Simulation summary

HSE predicts that Ta2GeB in P63/mmc has a unit cell volume of 116.9 Å³, a number of formula units Z of 2 and a volume per atom of 14.61 Å³.

HSE predicts that rhombohedral Ge3 Pb5 Si2 in R3m has a unit cell volume (hexagonal axes) of 855.3 Å³, a number of formula units Z of 3 and a volume per atom of 28.51 Å³.

r²SCAN predicts that GdRuAl4 in Cmcm has a unit cell volume (Z = 4) of 437.0 Å³.

GGA-PBEsol gives orthorhombic platinum copper germanide (Pt2CuGe) in Cmmm a unit cell volume (Z = 2) of 112.8 Å³ and a volume per atom of 14.11 Å³.

LDA gives orthorhombic intermetallic YAu in Cmcm a unit cell volume (8 atoms) of 179.0 Å³ and a volume per atom of 22.37 Å³.

GGA-PBEsol gives InAlPSb in P21/m a unit cell volume of 177.0 Å³ and a number of atoms in the cell of 8.

r²SCAN predicts that Tl3AgCr4O14 in C2/c has a unit cell volume of 1387 Å³ and a number of formula units Z of 4.

r²SCAN+rVV10 gives rhombohedral indium phosphide (InP3) in R-3m a unit cell volume (hexagonal axes) of 481.0 Å³ and a number of atoms in the cell of 24.

BEEF-vdW predicts that orthorhombic magnesium cadmium oxide (Mg3CdO4) in Cmmm has a unit cell volume of 173.4 Å³, a number of formula units Z of 2 and a volume per atom of 10.84 Å³.

PBE+U gives tetragonal lithium vanadium zinc oxide (Li3V8ZnO16) in P-4m2 a unit cell volume of 301.3 Å³ and a number of formula units Z of 1.

PET-OMat-S (machine-learned potential) gives monoclinic As3 Mo1 P1 Re1 in Cm a unit cell volume of 196.7 Å³ and a number of atoms in the cell of 12.

r²SCAN gives orthorhombic Ag1 As1 Br2 Hg2 in Pna21 a unit cell volume of 715.9 Å³ and a number of atoms in the cell of 24.

SCAN gives cubic lithium gold oxide (Li3AuO) in Pm-3m a unit cell volume of 61.13 Å³, a number of formula units Z of 1 and a volume per atom of 12.23 Å³.

HSE gives hexagonal intermetallic Ti3IrRhIn3 in P-6 a unit cell volume of 139.8 Å³ and a number of atoms in the cell of 8.

PET-MAD-S 1.6+D3(BJ) (machine-learned potential) gives orthorhombic indium gallium arsenide (In3GaAs4) in Amm2 a unit cell volume (16 atoms) of 425.6 Å³.

GGA-PBEsol predicts that rhombohedral yttrium indium nitride (Y2In3N5) in R-3m has a unit cell volume (hexagonal axes, Z = 3) of 395.8 Å³.

r²SCAN gives Mg17Hg12 in I-43m a unit cell volume (58 atoms) of 1232 Å³ and a volume per atom of 21.24 Å³.

vdW-DF2 gives tetragonal barium gallium oxide (Ba2GaO4) in I4/mmm a unit cell volume (Z = 2) of 233.3 Å³.

AM05 predicts that monoclinic C2 Ge1 Si2 Sn5 in Cm has a unit cell volume (20 atoms) of 446.6 Å³.

r²SCAN gives monoclinic intermetallic Zr3Ti2VCu2 in C2 a unit cell volume of 280.5 Å³ and a number of formula units Z of 2.

GGA-PBEsol predicts that rhombohedral sodium tantalum niobium oxide (Na2TaNbO6) in R3 has a unit cell volume (hexagonal axes, 30 atoms) of 356.7 Å³.

r²SCAN+U predicts that monoclinic Li1 O6 Si2 V1 in P21/c has a unit cell volume of 412.0 Å³ and a number of atoms in the cell of 40.

EAM (force field) predicts that cubic intermetallic ZrPtNi4 in F-43m has a unit cell volume (Z = 4) of 304.4 Å³ and a volume per atom of 12.68 Å³.

r²SCAN predicts that NbMo2Pt in P42/mmc has a unit cell volume (Z = 2) of 128.4 Å³.